## AlC₃Y₃ (Pmma)
r²SCAN+rVV10 results
mean Bader basin volume (Y): 16.0 Å³
mean Bader basin volume (Al): 26.4 Å³
mean Bader basin volume (C): 16.8 Å³

## PdSr₄ (Pm-3m)
r2SCAN results
mean Bader basin volume (Sr): 42.2 Å³
mean Bader basin volume (Pd): 58.9 Å³

## I₂Rb₅Te₂ (Cmce)
r²SCAN+rVV10 results
mean Bader basin volume (Rb): 30.6 Å³
mean Bader basin volume (Te): 58.7 Å³
mean Bader basin volume (I): 63.1 Å³

## umbite (K₂ZrSi₃O₉·H₂O)
r2SCAN results
mean Bader basin volume (K): 21.0 Å³
mean Bader basin volume (Zr): 10.0 Å³
mean Bader basin volume (H): 1.8 Å³
mean Bader basin volume (Si): 2.8 Å³
mean Bader basin volume (O): 17.7 Å³

## LiMn₃O₈Zn₂ (C2/m)
r²SCAN+U results
mean Bader basin volume (Li): 2.7 Å³
mean Bader basin volume (Zn): 10.4 Å³
mean Bader basin volume (Mn): 7.1 Å³
mean Bader basin volume (O): 11.9 Å³

## Ag₄AuO₄ (I4/m)
r2SCAN results
mean Bader basin volume (Ag): 16.2 Å³
mean Bader basin volume (Au): 15.4 Å³
mean Bader basin volume (O): 10.7 Å³

## B₆Ti₂V₃ (Cmmm)
r2SCAN results
mean Bader basin volume (Ti): 8.8 Å³
mean Bader basin volume (V): 9.3 Å³
mean Bader basin volume (B): 9.2 Å³

## C₁₄H₁₀Li₂O₆ (P2₁/c)
r²SCAN+rVV10 results
mean Bader basin volume (Li): 3.0 Å³
mean Bader basin volume (H): 4.6 Å³
mean Bader basin volume (C): 9.6 Å³
mean Bader basin volume (O): 17.8 Å³

## FeSn₂Y₆ (P-62m)
r2SCAN results
mean Bader basin volume (Y): 20.3 Å³
mean Bader basin volume (Fe): 40.8 Å³
mean Bader basin volume (Sn): 44.8 Å³

## Pt₂Rh₂W (C2/m)
r2SCAN results
mean Bader basin volume (W): 12.8 Å³
mean Bader basin volume (Rh): 14.0 Å³
mean Bader basin volume (Pt): 16.2 Å³

## Ti2Rh (I4/mmm)
r2SCAN results
mean Bader basin volume (Rh): 21.0 Å³

## Ba3MgGeN4 (Pnna)
r2SCAN results
mean Bader basin volume (Ba): 25.1 Å³
mean Bader basin volume (Mg): 5.7 Å³
mean Bader basin volume (Ge): 9.8 Å³
mean Bader basin volume (N): 19.0 Å³

## Al₅Mg₂Ta (I4/mmm)
r2SCAN results
mean Bader basin volume (Mg): 6.6 Å³
mean Bader basin volume (Ta): 23.5 Å³
mean Bader basin volume (Al): 19.9 Å³

## YbCrO3 (Pnma)
r²SCAN+U results
mean Bader basin volume (Yb): 11.8 Å³
mean Bader basin volume (Cr): 7.4 Å³
mean Bader basin volume (O): 11.4 Å³

## Ti3O5F (P-1)
r²SCAN+U results
mean Bader basin volume (Ti): 7.3 Å³
mean Bader basin volume (O): 12.8 Å³
mean Bader basin volume (F): 11.7 Å³

## Co₆TiW (Cmmm)
r2SCAN results
mean Bader basin volume (Ti): 8.7 Å³
mean Bader basin volume (W): 13.3 Å³
mean Bader basin volume (Co): 11.5 Å³

## PtTaZn (P-62m)
r2SCAN results
mean Bader basin volume (Ta): 14.0 Å³
mean Bader basin volume (Pt): 19.8 Å³
mean Bader basin volume (Zn): 12.4 Å³

## C₆H₁₁N₃O₆ (P-1)
r²SCAN+rVV10 results
mean Bader basin volume (C): 8.5 Å³
mean Bader basin volume (H): 4.4 Å³
mean Bader basin volume (O): 16.4 Å³
mean Bader basin volume (N): 8.9 Å³

## ErInNi (P-62m)
r2SCAN results
mean Bader basin volume (Er): 16.3 Å³
mean Bader basin volume (Ni): 19.3 Å³
mean Bader basin volume (In): 22.7 Å³

## B₄Co₄Tm (P4₂/nmc)
r2SCAN results
mean Bader basin volume (Tm): 12.4 Å³
mean Bader basin volume (Co): 10.1 Å³
mean Bader basin volume (B): 8.0 Å³

## Y2Rh6C (Fm-3m)
r2SCAN results
mean Bader basin volume (Y): 12.6 Å³
mean Bader basin volume (Rh): 17.0 Å³
mean Bader basin volume (C): 7.4 Å³

## F₉NaO₂W₂ (P2/c)
r²SCAN+rVV10 results
mean Bader basin volume (Na): 8.2 Å³
mean Bader basin volume (W): 8.8 Å³
mean Bader basin volume (O): 16.6 Å³
mean Bader basin volume (F): 15.9 Å³

## GaPd₂U (Pnma)
r2SCAN results
mean Bader basin volume (U): 21.4 Å³
mean Bader basin volume (Pd): 19.8 Å³
mean Bader basin volume (Ga): 14.2 Å³

## As₄BaCo₄La (P4/mmm)
r2SCAN results
mean Bader basin volume (Ba): 26.1 Å³
mean Bader basin volume (La): 21.2 Å³
mean Bader basin volume (Co): 13.0 Å³
mean Bader basin volume (As): 21.7 Å³

## CsGeI₆V (C2)
r²SCAN+U+rVV10 results
mean Bader basin volume (Cs): 40.5 Å³
mean Bader basin volume (Ge): 18.7 Å³
mean Bader basin volume (V): 11.8 Å³
mean Bader basin volume (I): 48.4 Å³

## KLiYCl5 (C2/c)
r²SCAN+rVV10 results
mean Bader basin volume (K): 22.5 Å³
mean Bader basin volume (Li): 3.7 Å³
mean Bader basin volume (Y): 13.9 Å³
mean Bader basin volume (Cl): 36.1 Å³

## strontium metaborate (Pbcn)
r2SCAN results
mean Bader basin volume (Sr): 16.7 Å³
mean Bader basin volume (B): 1.6 Å³
mean Bader basin volume (O): 16.5 Å³

## CuRhRuTa (F-43m)
r2SCAN results
mean Bader basin volume (Ta): 12.6 Å³
mean Bader basin volume (Ru): 16.6 Å³
mean Bader basin volume (Rh): 16.5 Å³
mean Bader basin volume (Cu): 11.1 Å³

## CuAu8Si2 (Immm)
r2SCAN results
mean Bader basin volume (Cu): 11.3 Å³
mean Bader basin volume (Au): 19.9 Å³
mean Bader basin volume (Si): 10.8 Å³

## Ca₂P₂Zn (P2₁/c)
r2SCAN results
mean Bader basin volume (Ca): 14.2 Å³
mean Bader basin volume (Zn): 14.4 Å³
mean Bader basin volume (P): 33.4 Å³

## Ca2TiMoO6 (P21/c)
r²SCAN+U results
mean Bader basin volume (Ca): 11.4 Å³
mean Bader basin volume (Ti): 6.8 Å³
mean Bader basin volume (Mo): 10.3 Å³
mean Bader basin volume (O): 12.7 Å³

## ordered Cs₀.₅Li₀.₅NH₂SO₃ (P-1)
r2SCAN results
mean Bader basin volume (Cs): 37.1 Å³
mean Bader basin volume (Li): 3.1 Å³
mean Bader basin volume (N): 15.7 Å³
mean Bader basin volume (H): 3.1 Å³
mean Bader basin volume (S): 3.9 Å³
mean Bader basin volume (O): 18.3 Å³